NaBa3TaO6 [R-3c, rhombohedral], temperature: 300 K by r2SCAN -> lattice thermal conductivity along the a axis 3.4 W/m-K, κ_L along b 3.4 W/m-K, c-axis phonon thermal conductivity k_ph 3.7 W/m-K
Y3InO6 [Cmc21, orthorhombic], temperature: 600 K by r2SCAN -> κ_ph 2.0 W/m-K, monoisotopic lattice thermal conductivity 2.0 W/m-K, lattice thermal conductivity κ_L for 100 nm grains 1.8 W/m-K, phonon thermal diffusivity D_ph 0.69 mm²/s, C_V per unit volume 2.84 MJ/(m³ K), anharmonic phonon linewidth as a percentage of phonon frequency (weighted by heat capacity) 4.8
SmBO3 [P-1], at 600 K by r2SCAN -> lattice thermal conductivity along the a axis 1.9 W/m-K, κ_L along b 1.9 W/m-K, c-axis phonon thermal conductivity k_ph 1.9 W/m-K
CdZn2Se3 [Cc], at 300 K by r²SCAN+rVV10 -> lattice thermal conductivity along the a axis 6.2 W/m-K, κ_L along b 5.5 W/m-K, c-axis phonon thermal conductivity k_ph 6.0 W/m-K
ScGaO3 [R-3, rhombohedral], temperature: 600 K by r2SCAN -> κ_ph 5.4 W/m-K, monoisotopic lattice thermal conductivity 5.4 W/m-K, lattice thermal conductivity κ_L for 100 nm grains 4.2 W/m-K, phonon thermal diffusivity D_ph 1.5 mm²/s, C_V per unit volume 3.61 MJ/(m³ K), anharmonic phonon linewidth as a percentage of phonon frequency (weighted by heat capacity) 4.9
α-zirconium oxyphosphate, temperature: 600 K by r2SCAN -> lattice thermal conductivity along the a axis 2.2 W/m-K, κ_L along b 3.4 W/m-K, c-axis phonon thermal conductivity k_ph 1.6 W/m-K
trimanganese tellurate [R-3, rhombohedral], temperature: 300 K by r²SCAN+U -> lattice thermal conductivity along the a axis 3.8 W/m-K, κ_L along b 3.8 W/m-K, c-axis phonon thermal conductivity k_ph 3.6 W/m-K
Ba2OTe [Cmcm, orthorhombic], temperature: 300 K by r²SCAN+rVV10 -> lattice thermal conductivity along the a axis 1.9 W/m-K, κ_L along b 1.3 W/m-K, c-axis phonon thermal conductivity k_ph 1.2 W/m-K